CsMnPO4 in Pna2_1, No. 33 by r²SCAN+U → electrons per atom (filled shells, Cs 5p) 6.0, band centre from the valence band top (filled shells, Cs 5p) -7.12 eV, electrons per atom (filled shells, Mn 3d) 5.2, band centre from the valence band top (filled shells, Mn 3d) -1.77 eV, electrons per atom (filled shells, P 3p) 1.1, band centre from the valence band top (filled shells, P 3p) -5.54 eV
Eu2SnBr6 (europium tin bromide) in R-3m, No. 166 by r²SCAN+rVV10 → electrons per atom (filled shells, Br 4p) 5.3, band centre from the Fermi level (filled shells, Br 4p) -4.63 eV
RaVSeS2 in Amm2, No. 38 by r²SCAN+rVV10 → electrons per atom (filled shells, V 3d) 3.7, band centre from the Fermi level (filled shells, V 3d) -2.40 eV, electrons per atom (filled shells, Se 4p) 4.8, band centre from the Fermi level (filled shells, Se 4p) -2.43 eV, electrons per atom (filled shells, S 3p) 4.8, band centre from the Fermi level (filled shells, S 3p) -2.82 eV
GdYCu2O2Te2 in P4mm, No. 99 by DFT-r2SCAN → electrons per atom (filled shells, Gd 5d) 1.4, band centre from the valence band top (filled shells, Gd 5d) -4.72 eV, electrons per atom (filled shells, Gd 4f) 7.1, band centre from the valence band top (filled shells, Gd 4f) -5.27 eV, electrons per atom (filled shells, Y 4d) 1.4, band centre from the valence band top (filled shells, Y 4d) -4.75 eV
Cd(C4H3N2Cl)2(SCN)2 in P-1, No. 2 by r²SCAN+rVV10 → electrons per atom (filled shells, Cd 4d) 10, band centre from the valence band top (filled shells, Cd 4d) -6.85 eV, electrons per atom (filled shells, C 2p) 2.4, band centre from the valence band top (filled shells, C 2p) -5.22 eV, electrons per atom (filled shells, N 2p) 3.6, band centre from the valence band top (filled shells, N 2p) -3.92 eV
ScHf3C4 (scandium hafnium carbide) in P2/c, No. 13 by DFT-r2SCAN → electrons per atom (filled shells, Sc 3d) 1.8, electrons per atom (filled shells, Hf 5d) 2.8, electrons per atom (filled shells, C 2p) 3.3, band centre from the Fermi level (filled shells, C 2p) -2.11 eV
Pd4AuIn intermetallic in C2/m, No. 12 by DFT-r2SCAN → electrons per atom (filled shells, Pd 4d) 9.4, band centre from the Fermi level (filled shells, Pd 4d) -2.39 eV, electrons per atom (filled shells, Au 5d) 9.7, band centre from the Fermi level (filled shells, Au 5d) -4.35 eV, electrons per atom (filled shells, In 5s) 1.1, band centre from the Fermi level (filled shells, In 5s) -6.42 eV
Cs4RbCd3F12 in Im-3m by DFT-r2SCAN → electrons per atom (filled shells, Cs 5p) 6.0, band centre from the Fermi level (filled shells, Cs 5p) -5.24 eV, electrons per atom (filled shells, Rb 4p) 5.9, band centre from the Fermi level (filled shells, Rb 4p) -7.25 eV, electrons per atom (filled shells, Cd 4d) 9.9, band centre from the Fermi level (filled shells, Cd 4d) -5.42 eV
Sc4Ru7Ge6 (scandium ruthenium germanide) in Im-3m, No. 229 by DFT-r2SCAN → electrons per atom (filled shells, Ge 4p) 2.9, band centre from the Fermi level (filled shells, Ge 4p) -3.27 eV
Hf3PdAl3 in Cmcm by DFT-r2SCAN → electrons per atom (filled shells, Hf 5d) 3.1, band centre from the Fermi level (filled shells, Hf 5d) -1.85 eV, electrons per atom (filled shells, Pd 4d) 9.2, band centre from the Fermi level (filled shells, Pd 4d) -4.28 eV, electrons per atom (filled shells, Al 3p) 2.3, band centre from the Fermi level (filled shells, Al 3p) -3.10 eV
ZrPd6Zn intermetallic in P4/mmm, No. 123 by DFT-r2SCAN → electrons per atom (filled shells, Zr 4d) 2.8, band centre from the Fermi level (filled shells, Zr 4d) -3.03 eV, electrons per atom (filled shells, Pd 4d) 9.4, band centre from the Fermi level (filled shells, Pd 4d) -2.75 eV, electrons per atom (filled shells, Zn 3d) 10, band centre from the Fermi level (filled shells, Zn 3d) -6.95 eV
Rb2LaPaTe4 in P2/m by r²SCAN+rVV10 → electrons per atom (filled shells, Pa 5f) 1.9, band centre from the Fermi level (filled shells, Pa 5f) -0.66 eV, electrons per atom (filled shells, Te 5s) 1.7, band centre from the Fermi level (filled shells, Te 5s) -11.50 eV, electrons per atom (filled shells, Te 5p) 4.7, band centre from the Fermi level (filled shells, Te 5p) -3.17 eV